Calculated properties

According to r²SCAN, MgTiSiO5 (space group Cc) (at 600 K) has a phonon frequency below which 50% of the heat is carried of 85 cm-1 and a phonon frequency below which 90% of the heat is carried of 419 cm-1.

At the r²SCAN+U level, Ta₂NiZn₂O₈ (space group No. 15) shows a magnetization M of 0.2 μB per atom.